Simulation summary

Within MACE-MPA-0 (machine-learned potential), TiNb (space group Pm-3m) is found to have a volume of the conventional unit cell (2 atoms) of 35.20 Å³.
Within PBEsol, OTi2Zr (space group #74) (remark: doubtful: the cells may differ in a second way, such as a distortion that only some of them made, so their differences needn't come from the stated change) is found to have a volume of the conventional unit cell (Z = 4) of 232.3 Å³.
Within r2SCAN+rVV10, Br5LaTl2 (space group #63) is found to have a volume of the conventional unit cell of 1098 Å³, a number of formula units Z of 4 and a volume per atom of 34.32 Å³.
Within r²SCAN, Ag2Au2CaSr (space group #12) is found to have a volume of the conventional unit cell of 291.6 Å³ and a number of formula units Z of 2.
ZnWN2 (space group P63/mmc) was studied in r²SCAN, where its volume of the conventional unit cell (Z = 2) equals 79.14 Å³.
Within HSE06, AgAl2AuSe4 (space group #82) is found to have a volume of the conventional unit cell of 392.4 Å³ and a number of atoms in the cell of 16.
Within LDA, AlAs3Ga3N (space group #160) is found to have a volume of the conventional unit cell (hexagonal axes, Z = 3) of 462.4 Å³.
Within r2SCAN+rVV10, P6Sn2Sr5 (space group #55) is found to have a volume of the conventional unit cell (26 atoms) of 696.0 Å³.